Computed values

[r²SCAN + spin-orbit coupling] wurtzite GaN (P63mc), holes: (S²σ/τ)_max at T = 300 K = 13 ×10¹⁰ W/(m K² s), (S²σ/τ)_max at T = 600 K = 38 ×10¹⁰ W/(m K² s), (S²σ/τ)_max at T = 900 K = 66 ×10¹⁰ W/(m K² s)
[r²SCAN + spin-orbit coupling] zirconium tritelluride (ZrTe3) (P21/m) (remark: The undoped crystal's own electrons and holes change the coefficient by 10 μV/K or more up to 10²¹ per cm³ at 300 K, up to 10²¹ at 600 K and up to 10²¹ at 900 K, and the second set's often at heavier doping and lower temperature too. Those values, of which some even have their sign reversed, hang on the overlap, and on giving electrons and holes the same relaxation time. r2SCAN can close a real gap. HSE06 gives these bands no gap): 300 K undoped thermopower along the axis of third-highest σ = -11 μV K⁻¹, 600 K undoped thermopower along the axis of third-highest σ = -10 μV K⁻¹
[rVV10] ε-InSe (P-6m2): mean atomic volume = 30.7 Å3/atom
[r2SCAN meta-GGA] Bi3Pd12Ti (P4/mmm): avg. Im ε_inter for λ from 800 to 2500 nm = 41
[r2SCAN meta-GGA] Bi2Mg5Pt2 (Cmce): bandwidth of hyperbolic dispersion = 0.00 eV, avg. Im ε_inter for λ from 800 to 2500 nm = 54
[DFT (PBEsol)] MgZn5Te6 (P3m1): Debye temperature ΘD from the average sound velocity = 211.2 K
[HSE06 hybrid DFT] Cl3GaHg (P21): calculated VBM–CBM gap = 3.71 eV
[r2SCAN meta-GGA] BaCoMnP2 (I-4m2): formation energy per atom = -0.89 eV per atom
[optPBE-vdW] Ag2HgGeS3Te (Cm) (remark: without LO-TO splitting): top zone-centre optical mode = 335 cm-1
[r2SCAN meta-GGA] Ag3Pd12V (P4/mmm): magnetization M = 0.00 μB/atom
[r2SCAN meta-GGA] Ca8Si11 (Imm2): average Bader charge of Ca = 1.34 e, average Bader charge of Si = -0.98 e
[HSE06 hybrid DFT] brannerite-type zinc metavanadate (C2/m), vanadium on the Zn site: (3+/2+) charge transition level above the VBM = 1.50 eV, (3+/2+) charge transition level below the CBM = 2.49 eV, (2+/+) charge transition level above the VBM = 1.77 eV, (2+/+) charge transition level below the CBM = 2.22 eV, (+/0) charge transition level above the VBM = 2.80 eV, donor ionization energy (+/0) = 1.18 eV
[r2SCAN meta-GGA] MgRh9W2 (P4/mmm): ħω_p = 4.94 eV, root mean square (RMS) electron velocity on the Fermi surface = 4.57 ×10⁵ m/s, electrical resistivity times electron MFP = 9.77 ×10⁻¹⁶ Ω m², plasma frequency along the direction where it is lowest = 4.02 eV, largest intraband plasma frequency = 5.34 eV, ρλ along the most favorable axis = 8.31 ×10⁻¹⁶ Ω m²
[HSE06 hybrid DFT] Ag2Br6Pt (R-3): calculated VBM–CBM gap = 2.06 eV
[DFT (PBEsol)] Ti13Nb4O4N15 (P-3m1): formation energy per atom = -1.94 eV per atom
[r²SCAN + spin-orbit coupling] sodium hexafluoroarsenate (NaAsF6) (Fm-3m), negative charge carriers (e⁻): (S²σ/τ)_max at T = 300 K = 3.8 ×10¹⁰ W/(m K² s), (S²σ/τ)_max at T = 600 K = 10 ×10¹⁰ W/(m K² s), (S²σ/τ)_max at T = 900 K = 18 ×10¹⁰ W/(m K² s)